Simulation summary

Formula & Space group & Functional & Net magnetic moment [μB per atom] \\
\hline
trigonal LiPt2Se3 & P-3m1, no. 164 & vdW-DF-cx & 0.00 \\
tetragonal Sr2PdO2F2 & I4/mmm, no. 139 & r2SCAN & 0.00 \\
cubic Cs2RbScBr6 & Fm-3m, no. 225 & r2SCAN+rVV10 & 0.00 \\
cubic Li2ZnGa & F-43m, no. 216 & PBEsol & 0.00 \\